First-principles data

AlNb3N4 in Pm-3m, No. 221 was studied in DFT-PBEsol, where its net moment equals 0.00 μB/formula unit. Within DFT-r2SCAN, Zr6Ni16Si7 in Fm-3m is found to have a total magnetic moment of 0.00 μB per formula unit. Within DFT-r2SCAN, PtIr2O6 in Pmn21, No. 31 (remark: the magnetic order is undecided) is found to have a total magnetization of 0.1 μB per formula unit. Ba(IO3)2 in C2/c, No. 15 was studied in DFT-PBE, where its net moment per formula unit equals 0.00 μB. Within DFT-r2SCAN, W2AlB2 in P42/nmc, No. 137 is found to have a net magnetic moment of 0.00 μB/formula unit. KGaSi2O6 leucite in I41/a, No. 88 was studied in r2SCAN+rVV10, where its magnetic moment equals 0.00 μB/formula unit. Y2Fe14B in P42/mnm, No. 136 was studied in PBE0, where its total spin moment equals 36.00 μB per formula unit. HfSe5 in Cmcm was studied in r2SCAN+D4, where its net magnetic moment equals 0.00 μB/formula unit.